DFT results

orthorhombic lithium manganese hafnium sulfide (LiMnHfS₄) (Imma) was studied in DFT (r2SCAN), where its energy above the ground-state hull equals 26 meV atom⁻¹, its atomization energy per atom equals 4.72 eV/atom, its ρ equals 4.36 g cm⁻³ and its SOC-corrected formation energy equals -1.433 eV/atom.
Within optB88-vdW, triclinic NSe₂O (P1̄) (at 0.5 GPa) is found to have a calculated lowest direct bandgap of 1.247 eV.
Within r²SCAN with HSE06 band edges, the GaN(101̄0)–WNi₄ interface (remark: this method failed its lab check) is found to have an n-type barrier height of 1.23 eV and a p-type barrier height of 1.92 eV.
Within DFT (r2SCAN), the (210) surface of cubic MgZr₃ intermetallic (Pm3̄n) is found to have a work function Φ of 3.73 eV.
Within DFT (r2SCAN), tetragonal CoRh₂Al₄ intermetallic (P4/mmm) is found to have a maximum spin moment within an atomic sphere of 1.02 Bohr magnetons.
orthorhombic lanthanum tantalum sulfide (La₃TaS₇) (Cmcm) (+3% biaxial strain parallel to (001)) was studied in DFT (r2SCAN), where its energy relative to the unstrained structure equals 17.31 meV atom⁻¹ and its mean in-plane stress (negative in compression) equals 3.700 GPa.
orthorhombic cesium thallium bromide (CsTl₂Br₄) (Cmcm) was studied in r²SCAN+rVV10, where its free-carrier plasma frequency equals 1.79 eV, its root mean square (RMS) electron velocity on the Fermi surface equals 2.92 ×10⁵ m/s, its ρλ equals 47.5 ×10⁻¹⁶ Ω m², its lowest Drude plasma frequency equals 0.29 eV, its maximum plasma frequency equals 2.55 eV and its ρ0λ along the best axis equals 25.5 ×10⁻¹⁶ Ω m².
Within DFT (r2SCAN), cubic LaTiO₃ (310) (Pm3̄m) (top layer La (out of LaTiO), then 2 O and, on the other side, top layer TiO (out of LaTiO), then 2 O) is found to have an average surface energy of 1.34 J/m² and a mean direction-averaged surface stress (tensile positive) of 1.7 N/m.
hexagonal Pd₆Si₂B (P6̄2m) was studied in DFT (r2SCAN), where its average interband contribution to Im(ε) in the 800–2500 nm range equals 15.
Within DFT (r2SCAN), trigonal Sn₄Pb₂SeTe₅ (P3m1) is found to have a lowest zone-center optical phonon frequency (negative if imaginary) of -38.78 cm^-1.
The (100) surface of orthorhombic niobium vanadium carbide (NbVC) (Pnma) (15.7 Å thin film) was studied in DFT (r2SCAN), where its work function Φ equals 3.37 eV.
Within r²SCAN+rVV10, Zr₂Si(001) deposited on hexagonal NbN(101̄0) is found to have a W_sep of 3.77 J/m², a smallest cross-interface atomic separation of 2.22 Å and a contact potential difference of -1.39 eV.
Li on Zn's site in CdZnTe2 (P3m1) (in the growth that favours it most) was studied in r²SCAN+rVV10 with HSE06 band edges, where its midgap formation energy equals -0.17 eV.
triclinic C₁₄H₉Cl₂N₃O₃S (P1̄) was studied in r²SCAN+rVV10, where its me* equals 11.00 m₀.
Within DFT (r2SCAN), orthorhombic yttrium aluminum telluride (Y₄AlTe) (Pnma) is found to have a PDOS(EF) of yttrium 4d orbitals per eV per atom of Y of 0.87, a PDOS(EF) of aluminum 3p orbitals per eV per atom of Al of 0.19, a PDOS(EF) of tellurium 5s orbitals per eV per atom of Te of 0.010 and a PDOS(EF) of tellurium 5p orbitals per eV per atom of Te of 0.051.
Within DFT (r2SCAN), KIO4 (I41/a) is found to have an elastic constant C16 of -5.0 GPa.